At the DFT (r2SCAN) level, ordered W$_{0.5}$Mo$_{0.5}$Rh (space group Pmm2) shows a shear modulus of 146 GPa, a Young's modulus of 378 GPa, a Poisson's ratio of 0.29, a ρ of 13.9 g/cm3, a bulk modulus (K) of 300 GPa and a universal anisotropy factor A$_U$ of 0.21.

According to r²SCAN+rVV10, P6$_3$/mmc Hf(10$\bar{1}$1) on a Ccce AuSn$_4$(001) substrate has a work per unit area to separate the interface into two free surfaces of 2.97 J/m2, a closest atomic contact across the interface of 2.82 Å and a ΔΦ (Hf relative to AuSn$_4$) of -0.40 eV.

At the DFT (r2SCAN) level, Sc5GaSi2 (space group I4/mcm) shows a N(E$_F$) of 0.57 per eV per atom.

According to r²SCAN+rVV10, AsP (space group P2$_1$/m) has an onset of interband transitions of 1.70 eV, a solar absorptance α$_s$ (opaque) of 68 %, a visible light transmittance of a 10 nm film of 52 %, a spectral width of the hyperbolic regime of 0.00 eV and an average imaginary part of the interband relative permittivity (800–2500 nm) of 0.09.

At the r²SCAN and r²SCAN+rVV10 level, La$_2$CaSe$_4$ (space group I$\bar{4}$2d) shows a static dielectric constant of 20.1.

According to r²SCAN+rVV10 on a learned potential's paths, Se hopping between interstitial positions in ordered CdTe$_{0.875}$Se$_{0.125}$ (space group F$\bar{4}$3m) (path: the easiest that leads in all three directions) has an activation energy for migration in all three dimensions of 0.42 eV.

According to r²SCAN+rVV10, amorphous Al-Zr-O (cation ratio Al:Zr = 60:40) (remark: a learned potential made the glass; this method failed its lab check; its conductivities tend to be low) has a thermal conductivity (Allen-Feldman, 600 K) of 1.39 W m-1 K-1.

At the DFT (r2SCAN) level, In$_5$Sr$_4$Ge$_2$ (space group P2/m) shows a color coordinate L* of 76, a CIE 1976 a* coordinate of -2, a CIELAB b* of -2 and a C* value in CIELAB color space of 2.

According to DFT (r2SCAN), GaTi$_4$GeN$_2$ (space group P$\bar{6}$m2) has an average volume per atom of 12.8 Å³/atom.

At the r²SCAN+U level, VLi$_3$F$_6$ (space group Pna2$_1$) shows a slope of E$_g$ versus pressure of -6.9 meV/GPa, a theoretical band-gap deformation potential dE_g/d ln V of 0.42 eV, a theoretical slope of the minimum direct gap vs. ln(V/V$_0$) of 0.60 eV, a d(log moment)/d(log volume) of 0.00 and a bulk modulus (K) of 60.3 GPa.

At the DFT (r2SCAN) level, EuZrS3 (space group Pnma) shows a ratio of bulk modulus to shear modulus of 1.72, a longitudinal speed of sound of 4.55 km/s, a v$_t$ of 2.61 km/s, an average elastic wave velocity v$_m$ of 2.90 km/s, a θ$_{Debye}$ of 307 K and a κ$_{min}$ of 0.69 W m-1 K-1.

At the DFT (r2SCAN) level, ZnAgMg$_4$ (space group I422) shows a pressure shift rate of the highest-frequency vibrational mode of 8.1 cm-1/GPa, a mode Grüneisen parameter γ of the highest optical phonon of 1.76, a lowest mode Grüneisen constant from 50 cm-1 upwards of 1.2 and a bulk modulus of elasticity of 54 GPa.

According to SevenNet-l3i5 (machine-learned potential), RuNiPt5Al (space group Pmm2) has a modulus of rigidity (Hill average) of 45.93 GPa, an E$_{Hill}$ of 130.0 GPa, a Voigt-Reuss-Hill Poisson ratio ν$_{VRH}$ of 0.415, an isotropic aggregate V$_P$ of 4.382 km/s, a polycrystalline shear wave velocity of 1.670 km/s and a Debye temperature Θ$_D$ from the average sound velocity of 230.5 K.

According to DFT (r2SCAN), KBa3NbO6 (space group R-3c) has a number of electrons in occupied 3p states per K atom of 6.0, a mean energy of the filled potassium 3p states measured from the valence band edge of -11.96 eV, a number of electrons in occupied 5p states per Ba atom of 5.9, a mean energy of the filled barium 5p states measured from the valence band edge of -10.64 eV, a number of electrons in occupied 4d states per Nb atom of 2.6 and a mean energy of the filled niobium 4d states measured from the valence band edge of -2.70 eV.

At the r²SCAN+U level, Fe$_2$Mn$_3$Li$_5$O$_{10}$ (space group P$\bar{1}$) shows an average electron effective mass of 6.70 m_0.

At the DFT (r2SCAN) level, Ga$_5$Zn (space group Cmmm) shows a heat of formation of 0.13 eV per atom.

At the r²SCAN+rVV10 level, Hf$_2$K$_2$S$_5$ (space group C2/c) shows a mean Bader basin volume V$_{Bader}$ of K of 20.7 Å3, a mean Bader basin volume V$_{Bader}$ of Hf of 13.7 Å3 and a mean Bader basin volume V$_{Bader}$ of S of 32.7 Å3.

According to r²SCAN+rVV10, CsPdCl3 (space group Ibam) has an electric field gradient V$_{zz}$ at Cs of 5.64 ×10²¹ V/m², an asymmetry parameter of the electric field gradient at Cs of 0.55, a Cs quadrupolar coupling magnitude of 0.468 MHz and a highest zero-field quadrupole resonance frequency of the Cs nuclei of 0.097 MHz.

At the DD-r²SCANH level, Sb substituting for Si (site 5 of 5) in CaSi2O5 (space group P-1) (1 in 8) shows a theoretical HOMO-LUMO energy gap ΔE$_{HL}$ of 3.711 eV, a net μ$_{spin}$ per cell of 1 μ_B and a maximum spin magnetic moment on a single atom of 0.248 μ_B.

At the DFT (r2SCAN) level, Sc$_3$As$_2$ (space group Pnma) shows a pressure shift rate of the highest-frequency vibrational mode of 3.9 cm-1/GPa, a mode Grüneisen parameter γ of the highest optical phonon of 1.24, a lowest mode Grüneisen constant from 50 cm-1 upwards of 0.8 and a bulk modulus of elasticity of 90 GPa.

According to PET-OMat-S (machine-learned potential), CuRbSe (space group P6$_3$/mmc) has a lowest zone-centre optic mode frequency (negative when imaginary) of 44.05 cm-1.

According to r²SCAN with HSE06 band edges, an O vacancy (VO) in GaInZnO$_4$ (space group R3m) (Wyckoff position 3a (0, 0, 0.36)) (remark: further charges may be stable) has an emission FWHM at 300 K for hole capture in charge state 0 of 0.56 eV.

According to r²SCAN+rVV10, BaAgKCl$_4$ (space group P2$_1$/m) has a Bader partial charge averaged over K sites of 0.87 e, a Bader partial charge averaged over Ag sites of 0.49 e, a Bader partial charge averaged over Ba sites of 1.60 e and a Bader partial charge averaged over Cl sites of -0.74 e.

According to DFT (r2SCAN), VPd7 (space group I4/mmm) (+2% uniaxial strain along [110], other dimensions held) has a mean NN distance of 2.702 Å, a shortest V–X distance (X in the first shell) of 2.681 Å and a longest V–X distance (X = first-shell neighbor) of 2.817 Å.